Calculated properties

compound & space group & theory & result \\
\hline
GaCr$_{3}$S$_{6}$ & P3m1 & r²SCAN & distance between the nearest gallium and sulfur atoms 2.23 angstrom; distance between the nearest chromium and sulfur atoms 2.30 angstrom \\
C$_{13}$HF$_{9}$N$_{2}$ & P-1 & r2SCAN+rVV10 & distance between the nearest hydrogen and nitrogen atoms 1.02 angstrom; distance between the nearest carbon and fluorine atoms 1.32 angstrom; distance between the nearest carbon and nitrogen atoms 1.33 angstrom; shortest C–C bond length 1.37 angstrom \\
ordered RbGdTe$_{0.5}$S$_{1.5}$ & P3m1 & r2SCAN+rVV10 & distance between the nearest gadolinium and sulfur atoms 2.80 angstrom; distance between the nearest gadolinium and tellurium atoms 3.07 angstrom; distance between the nearest rubidium and sulfur atoms 3.33 angstrom \\
diiron silicide (Fe$_{2}$Si) & P-3m1 & r²SCAN & distance between the nearest iron and silicon atoms 2.35 angstrom; shortest Fe–Fe bond length 2.41 angstrom \\
BaCoPuSe$_{3}$ & Cmcm & r2SCAN+rVV10 & distance between the nearest cobalt and selenium atoms 2.48 angstrom; distance between the nearest plutonium and selenium atoms 2.86 angstrom; distance between the nearest barium and selenium atoms 3.27 angstrom \\
YSbSe$_{3}$ & P2$_{1}$/m & r2SCAN+rVV10 & distance between the nearest antimony and selenium atoms 2.64 angstrom; distance between the nearest yttrium and selenium atoms 2.84 angstrom \\
thallium fluoroberyllate (Tl$_{2}$BeF$_{4}$) & Pnma & r²SCAN & distance between the nearest beryllium and fluorine atoms 1.54 angstrom; distance between the nearest thallium and fluorine atoms 2.73 angstrom \\
Sc2ZnAl & Fm-3m & r²SCAN & distance between the nearest scandium and aluminum atoms 2.91 angstrom; distance between the nearest scandium and zinc atoms 2.91 angstrom \\
Ni$_{2}$ZnIn & Fm-3m & r²SCAN & distance between the nearest nickel and indium atoms 2.59 angstrom; distance between the nearest nickel and zinc atoms 2.59 angstrom \\
Y$_{2}$ReB$_{6}$ & Pbam & r²SCAN & shortest B–B bond length 1.73 angstrom; distance between the nearest rhenium and boron atoms 2.36 angstrom; distance between the nearest yttrium and boron atoms 2.60 angstrom \\
Pb$_{4}$Bi$_{2}$Po$_{2}$S$_{5}$ & R-3m & r2SCAN+rVV10 & distance between the nearest lead and sulfur atoms 2.97 angstrom; distance between the nearest bismuth and sulfur atoms 3.01 angstrom; distance between the nearest bismuth and polonium atoms 3.10 angstrom \\
Mg9In2Ga & P4/mmm & r²SCAN & distance between the nearest magnesium and gallium atoms 3.05 angstrom; shortest Mg–Mg bond length 3.05 angstrom; distance between the nearest magnesium and indium atoms 3.12 angstrom \\
YMg$_{2}$Rh$_{2}$ & P4/mbm & r²SCAN & distance between the nearest magnesium and rhodium atoms 2.69 angstrom; distance between the nearest yttrium and rhodium atoms 2.82 angstrom \\
C$_{2}$H$_{8}$CaN$_{8}$O$_{6}$ & C2/c & r2SCAN+rVV10 & distance between the nearest oxygen and hydrogen atoms 0.97 angstrom; distance between the nearest oxygen and nitrogen atoms 1.30 angstrom; shortest N–N bond length 1.31 angstrom; distance between the nearest carbon and nitrogen atoms 1.34 angstrom; distance between the nearest calcium and oxygen atoms 2.35 angstrom \\
LaCuNb$_{2}$O$_{7}$Cl & Pbam & r²SCAN & distance between the nearest niobium and oxygen atoms 1.77 angstrom; distance between the nearest copper and oxygen atoms 1.85 angstrom; distance between the nearest copper and chlorine atoms 2.38 angstrom; distance between the nearest lanthanum and oxygen atoms 2.48 angstrom \\
RhHg$_{2}$ & P4/mmm & r²SCAN & distance between the nearest rhodium and mercury atoms 2.75 angstrom \\